Simulation summary

r2SCAN+U gives MgAlCrO4 [Imma] (temperature: 600) (remark: without scattering by spins) a lattice thermal conductivity in its best direction at 600 K by the Boltzmann equation in r2SCAN+U of 18.14 W/(m K), a mean lattice thermal conductivity with one isotope of each element at 600 K by the Boltzmann equation in r2SCAN+U of 17.66 W/(m K), a lattice thermal conductivity along a at 600 K by the Boltzmann equation in r2SCAN+U of 16.40 W/(m K), a lattice thermal conductivity along b at 600 K by the Boltzmann equation in r2SCAN+U of 18.10 W/(m K) and a lattice thermal conductivity along c at 600 K by the Boltzmann equation in r2SCAN+U of 18.14 W/(m K).